First-principles data

When Na2PaTaN4 (P2/m) is calculated with r2SCAN + SOC, the valence spin splitting is 0.00 meV, the valence spin splitting coefficient α is 0.00 eV Å, the conduction spin splitting is 0.00 meV and the conduction spin splitting coefficient α is 0.00 eV Å.

When Nb3VGa2C2 (P3m1) is calculated with r2SCAN meta-GGA, the mean Bader charge (Nb) is 1.25 e, the mean Bader charge (V) is 1.25 e, the mean Bader charge (Ga) is -0.66 e and the mean Bader charge (C) is -1.84 e.

We ran r2SCAN+rVV10 on LaAuSe (No. 129) and found that its wavelength (dip in reflectance) is 570 nm and its reflectance (dip in reflectance) is 27 %.

When HoTiGe (P4/nmm) is calculated with r2SCAN meta-GGA, the resistivity times mean free path along worst axis is 67.0 ×10⁻¹⁶ Ω m² and the spin polarisation of current is -13 %.